V2MnFeIr2Al2 (P-4m2, tetragonal) by DFT (r2SCAN) => largest spin moment within a sphere 2.09 μB
Y2CoZn (P21/m) by DFT (r2SCAN) => largest spin moment within a sphere 1.33 μB
ZnMnWO6 (P42nm, tetragonal) by r2SCAN+U => largest spin moment within a sphere 2.59 μB, best other order less best altermagnet -13 meV per magnetic atom
alpha-FeMoO4 by r2SCAN+U => largest spin moment within a sphere 3.45 μB
Cs3Cd2MnBr9 (P-3m1) by r2SCAN+U+rVV10 => largest spin moment within a sphere 4.54 μB
C6H8MnO4 (C2/c, monoclinic) by r2SCAN+rVV10 => largest spin moment within a sphere 4.11 μB
K2Co2F7 (Ama2, orthorhombic) by r2SCAN+U => largest spin moment within a sphere 3.08 μB, best other order less best altermagnet -33 meV per magnetic atom
CsAuPuSe3 (Cmcm, orthorhombic) by r2SCAN+rVV10 => largest spin moment within a sphere 4.32 μB